rhombohedral CuInO₂ (copper indium oxide) (space group R3m, rhombohedral)
functional: MACE-MPA-0 (machine-learned potential)
unit-cell volume (hexagonal axes): 171.3 Å³
number of atoms in the cell: 12
volume per atom: 14.28 Å³

tetragonal CaAl₂ZrO₆ (calcium aluminum zirconium oxide) (space group I4̄2m, tetragonal)
functional: MACE-MPA-0+D3(BJ) (machine-learned potential)
unit-cell volume (Z = 2): 197.2 Å³
volume per atom: 9.860 Å³

trigonal Hf₂TeSe₃ (space group P3̄m1, trigonal)
functional: r²SCAN+rVV10
unit-cell volume: 322.4 Å³
number of formula units Z: 2

orthorhombic NiSO₄ (space group Cmcm, orthorhombic)
functional: PBE+D3
remark: D3 may have made this false
unit-cell volume (24 atoms): 258.5 Å³